DFT-r2SCAN predicts that Y<sub>3</sub>ReO<sub>7</sub> (space group No. 20) has a net magnetic moment per formula unit of 0.00 μB. DFT-r2SCAN predicts that perovskite CaNiH<sub>3</sub> has a total magnetic moment of 0.00 μB/formula unit. optB88-vdW gives LiGdF4 (space group I41/a) a magnetic moment of 7.00 μB/formula unit. DFT-r2SCAN predicts that GdTiNbN<sub>4</sub> (space group No. 24) has a net magnetic moment of 0.00 μB/formula unit. DFT-r2SCAN predicts that YGe<sub>2</sub> (space group No. 63) has a total magnetic moment of 0.00 μB/formula unit. HSE03 gives WCr<sub>2</sub>PtP (space group No. 123) a magnetic moment per formula unit of 0.00 μB. DFT-PBEsol gives CoRu<sub>2</sub>Cu (space group No. 123) (remark: doubtful; another spin order may be lower) a magnetic moment of 0.64 μB/formula unit. DFT-r2SCAN predicts that W<sub>7</sub>N<sub>8</sub> (space group No. 65) has a total magnetic moment per formula unit of 0.00 μB.